At the HSE level, Ru₂MgRbO₈ in P3̄, No. 147 shows a sizes of the largest moments within atomic spheres (Ru) of 0.61 μB and a sizes of the largest moments within atomic spheres (O) of 0.17 μB.
At the r²SCAN level, TaGaSr₂O₆ in C2/m, No. 12 shows a calculated band gap of 4.60 eV.
According to r2SCAN+U, neutral V_O in FeInB₂O₆ in R3̄, No. 148 (under oxygen-rich conditions) has a formation energy of 4.92 eV.
According to GGA-PBEsol, a two-dimensional (2D) nanosheet of CrWO₆ has a formation energy of -1.81 eV/atom.